formula & space group & case & theory & remark & highest optical phonon frequency at Γ [1/cm] \\
\hline
monoclinic K$_{2}$PbI$_{4}$ (potassium lead iodide) & No. 12 & - & PBEsol & without LO-TO splitting & 115 \\
cubic Cs$_{2}$SrOsO$_{6}$ (cesium strontium osmium oxide) & No. 225 & with the lattice vectors of Rb$_{2}$SrOsO$_{6}$ & r2SCAN+D3(BJ) & without LO-TO splitting & 858 \\